Calculated properties

PBEsol run on InGaN₂ (space group No. 115) finished: bulk modulus = 158 GPa
PET-OMAD-S (machine-learned potential) run on AlGaSb₂ (space group No. 115) finished: bulk modulus = 48 GPa
PET-MAD-S 1.6 (machine-learned potential) run on B2 CaCd (space group Pm-3m) finished: bulk modulus = 35 GPa
r2SCAN+rVV10 run on Ag₃Au₂In₅Se₁₀ (space group No. 1) finished: bulk modulus = 38 GPa